Ba₂OCl₂ [Cmmm, No. 65] was studied in MACE-MPA-0+D3(BJ) (machine-learned potential), where its unit-cell volume (10 atoms) equals 284.9 Å³. Within optB88-vdW+U, MnTe [Cmc21] is found to have a unit cell volume (Z = 4) of 265.1 Å³. Within DFT (r2SCAN), ScHf₄Ru₅ [P4/mmm, No. 123] is found to have a conventional cell volume (10 atoms) of 167.8 Å³ and a volume per atom of 16.78 Å³. Li2Na5AgO4 [C2/m] was studied in DFT (PBE), where its unit cell volume equals 355.5 Å³ and its number of formula units Z equals 2. Co22InC6 [F-43m] was studied in DFT (PBE), where its unit-cell volume equals 1118 Å³ and its number of atoms in the cell equals 116. Within DFT (PBEsol), CsCl-type MgY is found to have a conventional cell volume (2 atoms) of 53.08 Å³. Within SevenNet-0 (machine-learned potential), GdAgOSe [P4/nmm, No. 129] is found to have a unit-cell volume of 151.0 Å³ and a number of atoms in the cell of 8. W₃Ru₄Ti [I4/mmm, No. 139] was studied in PET-OMat-S (machine-learned potential), where its cell volume (16 atoms) equals 240.2 Å³. MgTaB₄ [P6/mmm, No. 191] was studied in DFT (r2SCAN), where its cell volume equals 56.16 Å³, its number of atoms in the cell equals 6 and its volume per atom equals 9.360 Å³. MgRu₄Sn₃ [R3̄m, No. 166] was studied in DFT (r2SCAN), where its cell volume V (hexagonal axes) equals 383.0 Å³, its number of formula units Z equals 3 and its volume per atom equals 15.96 Å³. Sr₂WO₅ [Pnma, No. 62] was studied in hybrid DFT (HSE06), where its volume of the unit cell (Z = 4) equals 524.2 Å³ and its volume per atom equals 16.38 Å³. C15 LaNi2 [Fd-3m] was studied in PET-OMat-S (machine-learned potential), where its unit cell volume equals 395.9 Å³ and its number of formula units Z equals 8.